## HfO$_2$ glass, C interstitial
hybrid DFT (HSE06) results
remark: this method missed its lab check; a learned potential made the glass
standard deviation over sites of the vertical level above valence band (charge +3 to +4): 0.48 eV
standard deviation over sites of the vertical level above valence band (charge +3 to +2): 0.33 eV
standard deviation over sites of the vertical level above valence band (charge +1 to +2): 0.46 eV
standard deviation over sites of the vertical level above valence band (charge +1 to 0): 0.43 eV
standard deviation over sites of the vertical level above valence band (charge 0 to +1): 0.22 eV
standard deviation over sites of the vertical level above valence band (charge 0 to -1): 0.31 eV

## In$_2$O$_3$ glass, Eu on the In site
hybrid DFT (HSE06) results
remark: this method missed its lab check; a learned potential made the glass; only 3 of 6 sites gave a value
standard deviation over sites of the vertical level above valence band (charge +1 to 0): 0.35 eV

## amorphous GeO2, In on Ge's site
hybrid DFT (HSE06) results
remark: this method missed its lab check; a learned potential made the glass
standard deviation over sites of the vertical level above valence band (charge 0 to -1): 0.35 eV
standard deviation over sites of the vertical level above valence band (charge -1 to 0): 0.13 eV

## Al$_2$O$_3$ glass, O self-interstitial
hybrid DFT (HSE06) results
remark: this method missed its lab check; a learned potential made the glass; only 3 of 6 sites gave a value
standard deviation over sites of the vertical level above valence band (charge -2 to -1): 0.02 eV

## SrTiO$_3$ glass, Nb on the Ti site
hybrid DFT (HSE06) results
remark: this method missed its lab check; a learned potential made the glass
standard deviation over sites of the vertical level above valence band (charge 0 to +1): 0.15 eV

## TiO$_2$ glass, H interstitial
hybrid DFT (HSE06) results
remark: this method missed its lab check; a learned potential made the glass; only 5 of 12 sites gave a value
standard deviation over sites of the vertical level above valence band (charge 0 to +1): 0.08 eV

## LaAlO$_3$ glass, W on the Al site
hybrid DFT (HSE06) results
remark: this method missed its lab check; a learned potential made the glass
standard deviation over sites of the vertical level above valence band (charge +3 to +2): 0.05 eV
standard deviation over sites of the vertical level above valence band (charge +2 to +3): 0.38 eV
standard deviation over sites of the vertical level above valence band (charge +2 to +1): 0.35 eV
standard deviation over sites of the vertical level above valence band (charge +1 to +2): 0.67 eV
standard deviation over sites of the vertical level above valence band (charge +1 to 0): 0.32 eV
standard deviation over sites of the vertical level above valence band (charge 0 to +1): 0.56 eV

## SiO$_2$ glass, Ba on the Si site
hybrid DFT (HSE06) results
remark: this method missed its lab check; a learned potential made the glass; HSE06 spreads holes too much in silica
standard deviation over sites of the vertical level above valence band (charge -1 to 0): 0.24 eV
standard deviation over sites of the vertical level above valence band (charge -1 to -2): 0.56 eV
standard deviation over sites of the vertical level above valence band (charge -2 to -1): 0.06 eV

## La$_2$Si$_2$O$_7$ glass, Pt interstitial
hybrid DFT (HSE06) results
remark: this method missed its lab check; a learned potential made the glass; only 2 of 6 sites gave a value
standard deviation over sites of the vertical level above valence band (charge +3 to +4): 0.12 eV

## Al$_2$SiO$_5$ glass, H on the O site
hybrid DFT (HSE06) results
remark: this method missed its lab check; a learned potential made the glass; HSE06 spreads holes too much in silica; only 2 of 6 sites gave a value
standard deviation over sites of the vertical level above valence band (charge -1 to 0): 0.11 eV

## amorphous Si2N2O, Fe on Si's site
hybrid DFT (HSE06) results
remark: this method missed its lab check in oxides; a learned potential made the glass
standard deviation over sites of the vertical level above valence band (charge 0 to -1): 0.33 eV
standard deviation over sites of the vertical level above valence band (charge -1 to -2): 0.46 eV
standard deviation over sites of the vertical level above valence band (charge -2 to -1): 0.61 eV

## InGaZnO$_4$ glass, Sn on the In site
hybrid DFT (HSE06) results
remark: this method missed its lab check; a learned potential made the glass; only 3 of 6 sites gave a value
standard deviation over sites of the vertical level above valence band (charge 0 to +1): 0.77 eV

## amorphous Si3N4, As on Si's site
hybrid DFT (HSE06) results
remark: this method missed its lab check in oxides; a learned potential made the glass; only 2 of 6 sites gave a value
standard deviation over sites of the vertical level above valence band (charge +1 to 0): 0.25 eV

## ZrSiO$_4$ glass, Cl on the O site
hybrid DFT (HSE06) results
remark: this method missed its lab check; a learned potential made the glass; only 2 of 6 sites gave a value
standard deviation over sites of the vertical level above valence band (charge -1 to 0): 2.51 eV

## Ge$_2$As$_3$Se$_5$ glass, holes trapped by the film itself
hybrid DFT (HSE06) results
remark: this method missed its lab check; a learned potential made the glass; only 3 of 6 sites gave a value
standard deviation over sites of the vertical level above valence band (charge +2 to +1): 0.18 eV

## TeO$_2$ glass, Na interstitial
hybrid DFT (HSE06) results
remark: this method missed its lab check; a learned potential made the glass; only 2 of 6 sites gave a value
standard deviation over sites of the vertical level above valence band (charge 0 to +1): 0.18 eV